## Zr2WPt (P4/mmm)
r²SCAN results
4d orbital population per Zr atom (occupied states): 3.0
occupied Zr 4d band center relative to the Fermi level: -2.36 eV
5d orbital population per W atom (occupied states): 5.1
occupied W 5d band center relative to the Fermi level: -1.62 eV
5d orbital population per Pt atom (occupied states): 8.9
occupied Pt 5d band center relative to the Fermi level: -3.97 eV

## Tl2AgNbSe4 (#70)
r2SCAN+rVV10 results
4p orbital population per Se atom (occupied states): 4.4
centroid of the occupied Se 4p PDOS (E_VBM = 0): -2.07 eV